| compound | space group | theory | largest spin moment within a sphere without 4f moments [μB] | best other order less best altermagnet [meV per magnetic atom] |
|---|---|---|---|---|
| monoclinic NaPr2OsO6 | P21/c | r²SCAN | 1.37 | -0.6 |